First-principles data

[DFT-r2SCAN] cubic Laves phase LaPt2: NN Pt–Pt separation = 2.77 Å, dNN(La–Pt) = 3.24 Å
[DFT-r2SCAN] Nb3Ni3C [Fd-3m]: dNN(Nb–C) = 2.16 Å, NN Ni–Ni separation = 2.43 Å
[DFT-r2SCAN] Ag3AuZn2 [C2/m]: NN Zn–Zn separation = 2.49 Å, dNN(Au–Zn) = 2.64 Å, dNN(Ag–Zn) = 2.70 Å, NN Ag–Ag separation = 2.78 Å
[DFT-r2SCAN] YCr4Al8 [I4/mmm]: NN Cr–Cr separation = 2.60 Å, dNN(Cr–Al) = 2.61 Å, NN Al–Al separation = 2.73 Å, dNN(Y–Al) = 3.14 Å
[DFT-r2SCAN] CaFeRhGe2 [I-4m2]: dNN(Fe–Ge) = 2.45 Å, dNN(Rh–Ge) = 2.45 Å, dNN(Ca–Ge) = 3.14 Å
[r2SCAN+rVV10] PBr7 [Pnma]: dNN(P–Br) = 2.16 Å, NN Br–Br separation = 2.42 Å
[DFT-r2SCAN] La2AuGa [Amm2]: dNN(Au–Ga) = 2.91 Å, dNN(La–Au) = 3.19 Å, dNN(La–Ga) = 3.20 Å
[r2SCAN+rVV10] LuTe3 [Cmcm]: NN Te–Te separation = 3.03 Å, dNN(Lu–Te) = 3.11 Å
[DFT-r2SCAN] La2ScRh4Ga3 [P-4m2]: dNN(Rh–Ga) = 2.47 Å, dNN(Sc–Rh) = 2.63 Å, dNN(La–Ga) = 3.25 Å
[DFT-r2SCAN] HfCoIr [Imma]: NN Co–Co separation = 2.43 Å, dNN(Co–Ir) = 2.52 Å, dNN(Hf–Co) = 2.87 Å
[DFT-r2SCAN] CaCu4Al6 [P-6m2]: dNN(Cu–Al) = 2.44 Å, dNN(Ca–Al) = 3.16 Å
[r2SCAN+rVV10] Rb6SrBr8 [R-3]: dNN(Sr–Br) = 3.03 Å, dNN(Rb–Br) = 3.41 Å
[r2SCAN+rVV10] C16H12N2O4S [P-1]: dNN(H–N) = 1.03 Å, dNN(C–H) = 1.08 Å, dNN(C–O) = 1.22 Å, dNN(C–N) = 1.32 Å, NN C–C separation = 1.37 Å, dNN(C–S) = 1.70 Å
[r2SCAN+rVV10] MgHg4Te5 [P3m1]: dNN(Mg–Te) = 2.79 Å, dNN(Hg–Te) = 2.82 Å
[DFT-r2SCAN] Li6CeU2N6 [P-3]: dNN(Li–N) = 2.05 Å, dNN(U–N) = 2.32 Å, dNN(Ce–N) = 2.52 Å
[DFT-r2SCAN] La12Ni6Ga [Im-3]: NN Ni–Ni separation = 2.57 Å, dNN(La–Ni) = 2.75 Å, dNN(La–Ga) = 3.64 Å
[r2SCAN+rVV10] HgIn4Te3 [Pmn2_1]: dNN(Hg–In) = 2.69 Å, dNN(In–Te) = 2.92 Å
[DFT-r2SCAN] AlTi3S6 [P-1]: dNN(Ti–S) = 2.39 Å, dNN(Al–S) = 2.40 Å
[DFT-r2SCAN] kurgantaite (SrCaB5O9Cl·H2O): dNN(H–O) = 0.98 Å, dNN(B–O) = 1.35 Å, dNN(H–Cl) = 2.25 Å, dNN(Ca–O) = 2.39 Å, dNN(Sr–O) = 2.52 Å
[DFT-r2SCAN] AcNiSi3 [I4mm]: dNN(Ni–Si) = 2.37 Å, dNN(Ac–Si) = 3.21 Å
[DFT-r2SCAN] Y5PtAu4 [P4/mmm]: dNN(Y–Pt) = 3.03 Å, dNN(Y–Au) = 3.09 Å
[DFT-r2SCAN] Ca5Ag6In [Immm]: dNN(Ag–In) = 3.01 Å, dNN(Ca–Ag) = 3.08 Å
[DFT-r2SCAN] ZrAuZn3 [P2_1/m]: NN Zn–Zn separation = 2.52 Å, dNN(Au–Zn) = 2.63 Å, dNN(Zr–Zn) = 2.79 Å
[DFT-r2SCAN] Cu4Au3 [Immm]: NN Cu–Cu separation = 2.58 Å, dNN(Cu–Au) = 2.65 Å
[r2SCAN+rVV10] In3BiSe [P2_1/m]: dNN(In–Se) = 2.77 Å, NN In–In separation = 2.81 Å, dNN(In–Bi) = 2.95 Å
[DFT-r2SCAN] Sc4SiAsSe2 [P2/m]: dNN(Sc–Si) = 2.66 Å, dNN(Sc–As) = 2.70 Å, dNN(Sc–Se) = 2.78 Å
[DFT-r2SCAN] CaBi2O4 [Imma]: dNN(Bi–O) = 2.23 Å, dNN(Ca–O) = 2.36 Å
[DFT-r2SCAN] Cu7Ag [C2/m]: NN Cu–Cu separation = 2.49 Å, dNN(Cu–Ag) = 2.59 Å
[DFT-r2SCAN] Rb3Cd4F12 [Im-3m]: dNN(Cd–F) = 2.18 Å, dNN(Rb–F) = 2.96 Å
[r2SCAN+U] CuWO4 [P-1]: dNN(W–O) = 1.75 Å, dNN(Cu–O) = 1.90 Å
[r2SCAN+U+rVV10] CsV2Cl6 [C2/m]: dNN(V–Cl) = 2.43 Å, dNN(Cs–Cl) = 3.41 Å
[DFT-r2SCAN] SrNi2Al5 [Immm]: dNN(Ni–Al) = 2.27 Å, dNN(Sr–Ni) = 3.31 Å